According to PET-OMat-S (machine-learned potential), AuNiO2 (R-3m, rhombohedral) has a conventional cell volume (hexagonal axes, 12 atoms) of 143.9 Å³.
At the r²SCAN level, Fe3Co2NiSi2 (P-4m2, tetragonal) shows a conventional cell volume (8 atoms) of 88.40 Å³ and a volume per atom of 11.05 Å³.
According to PBE+D3(BJ), AlSb (F-43m) has a conventional cell volume (8 atoms) of 233.7 Å³.
At the PET-OMat-S (machine-learned potential) level, HfZrSn (I4mm) shows a conventional cell volume of 134.1 Å³, a number of atoms in the cell of 6 and a volume per atom of 22.35 Å³.
According to PBE+D3(BJ), HfZrO3Te (Pmm2, orthorhombic) has a conventional cell volume (6 atoms) of 105.8 Å³ and a volume per atom of 17.63 Å³.
According to SG4, TiPtCu4 (F-43m, cubic) has a conventional cell volume of 300.6 Å³, a number of atoms in the cell of 24 and a volume per atom of 12.53 Å³.
At the LDA level, NbWS3Te (P3m1, trigonal) shows a conventional cell volume of 114.3 Å³ and a number of formula units Z of 1.
At the r²SCAN level, ordered HgGeAs1.5P0.5 (C2, monoclinic) (remark: doubtful) shows a conventional cell volume of 394.0 Å³ and a number of atoms in the cell of 16.
At the SevenNet-0 (machine-learned potential) level, HfTaNbC3 (Imm2, orthorhombic) shows a conventional cell volume (Z = 2) of 140.1 Å³.
According to GGA-PBEsol, B-Ta2O5 (C2/c) has a conventional cell volume of 335.0 Å³, a number of formula units Z of 4 and a volume per atom of 11.97 Å³.
At the GGA-PBE level, B4 magnesium selenide shows a conventional cell volume (Z = 2) of 107.6 Å³.
According to GGA-PBEsol, In3GaSb4 (Amm2) has a conventional cell volume of 529.4 Å³ and a number of formula units Z of 2.
At the OFR2 level, Cu3Au-type MgPt3 shows a conventional cell volume of 59.85 Å³, a number of formula units Z of 1 and a volume per atom of 14.96 Å³.
According to r2SCAN+rVV10, TeSO (P-1) has a conventional cell volume (24 atoms) of 542.6 Å³.
At the r²SCAN level, Be2TiN2 (P-3m1, trigonal) shows a conventional cell volume of 38.15 Å³ and a number of atoms in the cell of 5.
At the r2SCAN+rVV10 level, Ba2YGaTe5 (Cmc21, orthorhombic) shows a conventional cell volume (36 atoms) of 1274 Å³.
At the r²SCAN level, PbZn3S3Te (R3m, rhombohedral) shows a conventional cell volume (hexagonal axes) of 582.0 Å³ and a number of atoms in the cell of 24.
At the GGA-PBEsol level, Nd2TiO5 (P21/c, monoclinic) shows a conventional cell volume (Z = 4) of 473.3 Å³.
At the r2SCAN+rVV10 level, RbPd2Te2 (I4/mmm, tetragonal) shows a conventional cell volume of 264.8 Å³ and a number of formula units Z of 2.
At the GGA-PBEsol level, CoSbO4 (I-4m2) shows a conventional cell volume (Z = 2) of 143.3 Å³.
According to vdW-DF-cx, CaRh2Zn2B (P4/mmm, tetragonal) has a conventional cell volume (Z = 1) of 94.09 Å³.
At the r²SCAN level, Ba2BiIrO6 (R-3, rhombohedral) shows a conventional cell volume (hexagonal axes) of 459.0 Å³ and a number of formula units Z of 3.
According to rSCAN, RuB (P-6m2) has a conventional cell volume (Z = 1) of 20.11 Å³.
At the r2SCAN-L level, Pd3Ga2B (Pmm2, orthorhombic) shows a conventional cell volume (6 atoms) of 84.80 Å³.
According to GGA-PBE, Ta3NbO10 (Pmm2, orthorhombic) has a conventional cell volume of 178.5 Å³, a number of formula units Z of 1 and a volume per atom of 12.75 Å³.
At the BLYP level, Na2In2GeSe6 (Cc, monoclinic) shows a conventional cell volume (44 atoms) of 1440 Å³.
At the r²SCAN level, TaVAl6 (Amm2, orthorhombic) shows a conventional cell volume of 723.0 Å³, a number of atoms in the cell of 48 and a volume per atom of 15.06 Å³.
According to r2SCAN+rVV10, Ba2LaNpS6 (P21/c) has a conventional cell volume (20 atoms) of 572.0 Å³.
According to HSE06, Cs4KF5 (R-3m) has a conventional cell volume (hexagonal axes) of 783.0 Å³, a number of formula units Z of 3 and a volume per atom of 26.10 Å³.
At the GGA-PBEsol level, Pt3Zn3Al2 (R3m, rhombohedral) shows a conventional cell volume (hexagonal axes, Z = 3) of 380.9 Å³.
At the r²SCAN level, Sc6GeS4 (Cmcm, orthorhombic) shows a conventional cell volume (44 atoms) of 825.4 Å³.
At the GGA-PBEsol level, LaCsSTe (R3m, rhombohedral) shows a conventional cell volume (hexagonal axes) of 433.7 Å³ and a number of formula units Z of 3.